Calculated properties

Cu3Se2 [R32]; HSE03; calculated band gap 0.00 eV